compound, symmetry, functional, remark, result
La2Cu2In3, C2/m, r²SCAN, -, product of resistivity and electron mean free path along the least favourable axis 27.1 ×10⁻¹⁶ Ω m²
IrTiLiSi, "F-43m, No. 216", r2SCAN + SOC, -, VB spin splitting 14 meV; spin-splitting coefficient αVB 0.14 eV Å; SOC-induced conduction-band spin splitting 0.00 meV
ZrRh5Si, P4/mmm, r²SCAN, -, volume per atom 15 Å³ per atom
Au₃CsTe₂, "P-3m1, No. 164", r2SCAN+rVV10 shifted to the HSE06 gap, -, "static index of refraction (electronic only) 2.67; ion-clamped dielectric constant 7.12; n(589 nm) 2.98; birefringence Δn at long wavelengths 0.060; birefringence at 589 nm 0.095; E_onset (direct absorption, α = 1/μm) 2.70 eV"
Pt₁₂Pd₃Mo, "P4/mmm, No. 123", r²SCAN, -, Mo 4d PDOS per atom integrated over occupied states 5.1; centroid of the occupied Mo 4d PDOS (EF = 0) -3.62 eV; Pd 4d PDOS per atom integrated over occupied states 9.2; centroid of the occupied Pd 4d PDOS (EF = 0) -2.77 eV; Pt 5d PDOS per atom integrated over occupied states 8.9; centroid of the occupied Pt 5d PDOS (EF = 0) -3.49 eV
IrY₃O, "Cmcm, No. 63", r²SCAN, -, Y 4d PDOS at EF (states/eV/Y atom) 0.73; Ir 5d PDOS at EF (states/eV/Ir atom) 0.27; O 2p PDOS at EF (states/eV/O atom) 0.031
ordered Ta₀.₅Nb₀.₅W₂Mo, "P-4m2, No. 115", r²SCAN, -, calculated energy gap 0.0 eV
C₁₃H₁₈BrClO₃, "P2₁, No. 4", r2SCAN+rVV10, -, electron band mass 21.00 m_e
cubic thorium pyrophosphate, -, HSE, -, calculated energy gap 7.3 eV
amorphous As₂₁Ge₃₄Se₄₅, -, r2SCAN+rVV10, a learned potential made the glass; this method failed its lab check; its conductivities tend to be low, vibrational thermal conductivity at 600 K in the Allen–Feldman model 0.172 W m⁻¹ K⁻¹
Pt₃IrSc₂Si₄, "P-4m2, No. 115", r²SCAN, -, compression modulus 187 GPa
ZrMn3Pd12, P4/mmm, SevenNet-0 (machine-learned potential), without LO-TO splitting, highest-frequency Γ mode without LO–TO splitting 165 cm⁻¹
CuMnZr₂, "P4/mmm, No. 123", r²SCAN, -, magnetic moment at the Zr site -0.48 μ_B; magnetic moment at the Mn site 3.62 μ_B; magnetic moment at the Cu site -0.04 μ_B
K2GaYO4, P2/m, HISS+SOC, -, calculated minimum direct energy gap 5.234 eV; shear modulus (VRH average) 50.85 GPa; Young's modulus (Voigt–Reuss–Hill average) 131.8 GPa; ν (Hill average) 0.296; longitudinal wave velocity of the polycrystalline aggregate 6.251 km s⁻¹; shear sound speed (polycrystalline) 3.364 km s⁻¹
Cu₈Ti, "I4/mmm, No. 139", r²SCAN, -, compression modulus 157 GPa
CuZn2(AsO4)2, P-1, HSE, -, calculated minimum direct band gap 4.09 eV